Simulation summary

According to r²SCAN, LaGdCu₂O₂Te₂ (space group P4mm, #99) has a basal-plane hole effective mass of 0.42 m₀ and a hole effective mass along c of 2.2 m₀.
According to r2SCAN+rVV10, tetragonal CsAuI₃ perovskite has a basal-plane hole effective mass of 0.13 m₀ and a hole effective mass along c of 2.3 m₀.